| crystal | space group | functional | result |
|---|---|---|---|
| lithium titanium cobalt carbide (LiTiCo6C2) | #123 | MACE-MPA-0 (machine-learned potential) | volume of the conventional unit cell (Z = 1) 104.5 Å³; volume per atom 10.45 Å³ |
| nickel monoboride | #141 | r²SCAN | volume of the conventional unit cell (16 atoms) 126.6 Å³ |
| CGeSi2 | #156 | LDA | volume of the conventional unit cell 118.8 Å³; number of atoms in the cell 8 |
| Cu6MnO32PbW8 | #1 | r²SCAN+U | volume of the conventional unit cell 556.8 Å³; number of atoms in the cell 48 |
| cobalt nickel silicide (CoNiSi4) | #123 | GGA-PBE | volume of the conventional unit cell (6 atoms) 78.00 Å³ |
| Pt2SSeTe2 | #156 | PET-OMat-S (machine-learned potential) | volume of the conventional unit cell 136.9 Å³; number of formula units Z 1; volume per atom 22.81 Å³ |
| Cu2ZnVS4 | I-42m | PET-OMat-S (machine-learned potential) | volume of the conventional unit cell 300.5 Å³; number of formula units Z 2 |
| intermetallic Mn5Co4Al9 | #12 | r²SCAN | volume of the conventional unit cell (Z = 4) 905.0 Å³; volume per atom 12.57 Å³ |
| indium oxide | #164 | LAK | volume of the conventional unit cell 63.92 Å³; number of atoms in the cell 5; volume per atom 12.78 Å³ |
| intermetallic Pt8Sn | #139 | GFN1-xTB (tight binding) | volume of the conventional unit cell 299.9 Å³; number of formula units Z 2; volume per atom 16.66 Å³ |
| magnesium cadmium sulfide (Mg2Cd5S7) | #160 | GGA-PBEsol | volume of the conventional unit cell (hexagonal axes, 42 atoms) 1014 Å³; volume per atom 24.14 Å³ |
| rubidium calcium hydride (Rb2CaH4) | #139 | r²SCAN | volume of the conventional unit cell 297.2 Å³; number of formula units Z 2; volume per atom 21.23 Å³ |